Task: estimate the r²SCAN result for BaIn2O4 [Pnma].
Answer: highest phonon frequency 555 cm-1, mean phonon frequency 282 cm-1, Debye temperature of the mean phonon frequency 541 K, widest phonon gap 0 cm-1, zero point energy 52.4 meV/atom and isochoric specific heat at 298 K 0.340 J/(g K)

Q: What does PBEsol, with the gap widened to HSE06's give for chalcopyrite ZnSiP2?
A: The electronic permittivity with the gap widened to HSE06's is 9.4 and the static permittivity with the gap widened to HSE06's is 11.1.

Q: What does r²SCAN give for tetragonal TiPd4Al5 [P4/mmm] (calculated at 300 K)?
A: The frequency below which heat is carried (50%) is 79 cm-1 and the frequency below which heat is carried (90%) is 265 cm-1.

Task: estimate the GGA-PBEsol result for rhombohedral ordered Mg0.2Cd0.8Se [R3m] ((0001)-plane biaxial strain: +2.4%).
Answer: energy relative to the unstrained cell 8.302 meV/atom and mean in-plane stress, positive in tension 1.970 GPa

Q: What does r²SCAN give for BaYB12 [P4/mmm]?
A: The interband ε2 (3 eV) is 4.8 and the interband ε2 (5 eV) is 8.6.

Task: estimate the rVV10 result for a sheet of monoclinic TiVPtSe6 [Cm] (2 ML).
Answer: cleavage energy 0.5 J/m²

Task: estimate the LDA result for a (10-10) film of WRu5 (~8 Å slab cut parallel to {11-20} of the hexagonal parent structure, with Cu occupying the outermost Ru sites).
Answer: density of states within about 0.2 eV of the Fermi level 0.933 states/eV per atom

Q: What does SevenNet-0 (machine-learned potential) give for Sc4RuCo [P4/mmm]?
A: The shear modulus (Hill average) is 13.65 GPa, the Young's modulus (Hill average) is 38.36 GPa, the elastic constant C11 is 127.7 GPa, the elastic constant C12 is 75.99 GPa, the elastic constant C13 is 53.70 GPa and the elastic constant C33 is 60.57 GPa.

Task: estimate the HSE result for the (10-10) face of hexagonal NiIn6Bi2 [P-62m] (13.8 Å thick layer).
Answer: density of states within about 0.2 eV of the Fermi level 0.348 states/eV per atom

Task: estimate the LDA result for tetragonal Ni5SiP [P4/mmm].
Answer: formation energy -0.6 eV per atom

Task: estimate the HSE06+SOC result for electrons in rhombohedral Ag3Sc3TiS8 [R-3m].
Answer: highest power factor over relaxation time (300 K) 28 ×10¹⁰ W/(m K² s), highest power factor over relaxation time (600 K) 44 ×10¹⁰ W/(m K² s) and highest power factor over relaxation time (900 K) 47 ×10¹⁰ W/(m K² s)

Q: What does r²SCAN give for the (100) face of tetragonal CuIn [I4/m] (14.1 Å thick layer)?
A: The surface energy is 0.9 J/m².

Q: What does RPBE give for iseite (Mn2Mo3O8)?
A: The magnetic moment is 0.0 μB per atom.

Q: What does r²SCAN give for LiAgNp2O2Te2 [P-4m2]?
A: The electron effective mass is 2.90 electron masses.

Q: What does r2SCAN+rVV10 give for Im-3m Ta(110) on Pmn21 AgCu2PS4(110)?
A: The shortest distance across is 2.36 Å and the interface dipole is -0.08 eV.

Q: What does r2SCAN+rVV10 give for orthorhombic Sn2IrO6 [Pbcn]?
A: The volume is 11 Å³ per atom.

Q: What does r2SCAN+U give for Cs2CeCu3F12 [R-3m]?
A: The magnetic moment is 0.1 μB per atom.

Q: What does SevenNet-l3i5 (machine-learned potential) give for rhombohedral In7P6Sb [R3m]?
A: The formation energy is -0.2 eV per atom.

Q: What does r2SCAN+U give for monoclinic VHP2O7 [P21]?
A: The hole mass (along a) is 3.4 m_e and the hole mass (along b) is 6.1 m_e.

Q: What does PBE0 give for the F–Cl complex (FO–ClO) in sapphire (Al2O3)?
A: The binding energy (positive if they attract) (Cl_O(+1) + F_O(+1) → Cl_O–F_O(+2)) is -0.18 eV and the binding energy (positive if they attract) (Cl_O(+1) + F_O(-1) → Cl_O–F_O(0)) is 1.25 eV.

Q: What does r2SCAN+U give for monoclinic Ni2Te3O8 [C2/c] (calculated at 300 K)?
A: The lattice thermal conductivity (a) is 3.6 W/(m K), the lattice thermal conductivity (b) is 3.5 W/(m K) and the lattice thermal conductivity (c) is 4.1 W/(m K).

Task: estimate the r2SCAN+rVV10 result for Cs2CePmS4 [P2/m].
Answer: hole mass (along b) 22 m_e

Q: What does r²SCAN give for tetragonal VPt6Sb [P4/mmm]?
A: The quadrupole coupling size (Sb) is 16.2 MHz and the highest NQR line (Sb) is 4.87 MHz.

Task: estimate the r²SCAN result for monoclinic Ba3ScGa2O8 [C2/m].
Answer: magnetic moment 0.1 μB per atom